At the r2SCAN+rVV10 level, monoclinic C₆H₁₁NO₃ in P2₁, monoclinic shows an average Bader volume per C atom of 7.3 Å^3, an average Bader volume per H atom of 5.3 Å^3, an average Bader volume per O atom of 16.6 Å^3 and an average Bader volume per N atom of 8.4 Å^3.

According to HLE17, Cd5ZnSe2Te4 in P3m1 has a computed largest gap near E_F of 1.069 eV and a computed E_gap (HOMO-LUMO) of 1.069 eV.